Computed values

1. rhombohedral Ca4 La1 N3 in R-3m, No. 166: DFT (r2SCAN) total spin moment per formula unit 0.00 μB
2. tetragonal Cl1 H1 Mg1 in P4/nmm, No. 129: DFT (r2SCAN) total spin moment per formula unit 0.00 μB
3. triclinic B4 Ru1 S4 in P1, No. 1: DFT (r2SCAN) total spin moment per formula unit 0.00 μB
4. BaCuTeF in P4/nmm: DFT (r2SCAN) total spin moment per formula unit 0.00 μB
5. tetragonal Fe1 Pd3 V2 in P4/mmm, No. 123: DFT (r2SCAN) total spin moment per formula unit 0.00 μB
6. tetragonal sodium azide in P4/mbm, No. 127: DFT (r2SCAN) total spin moment per formula unit 0.00 μB
7. tetragonal As1 Br1 Cd2 in I-42d, No. 122: r2SCAN+rVV10 total spin moment per formula unit 0.00 μB
8. tetragonal Ag1 Al1 Mg2 Te4 in I-4, No. 82: DFT (r2SCAN) total spin moment per formula unit 0.00 μB
9. orthorhombic Ge1 Pb2 Sn1 Te4 in Cmmm, No. 65: r2SCAN+rVV10 total spin moment per formula unit 0.00 μB
10. hexagonal Cu1 Hf5 Sn3 in P63/mcm, No. 193: r2SCAN+rVV10 total spin moment per formula unit 0.00 μB
11. monoclinic Ge2 Mn3 O10 in C2/m, No. 12: DFT (r2SCAN) (remark: the magnetic order is undecided) total spin moment per formula unit 3.0 μB
12. tetragonal Ge1 Sc2 Si1 V2 in P4mm, No. 99: DFT (r2SCAN) (remark: another spin order may be lower) total spin moment per formula unit 1.09 μB